At the r²SCAN level, orthorhombic GdCo$_2$AsN(112) surface (Cmcm, no. 63) (remark: on the first side of (112), nearest to Gd and N) shows a r2SCAN NH$_3$* dissociation barrier of 0.92 eV, a NH$_3$ dissociated-state energy with the fragments next to each other (r2SCAN meta-GGA) of -0.26 eV and a DFT-r2SCAN transition-state energy for bond cleavage in NH$_3$ of -0.02 eV.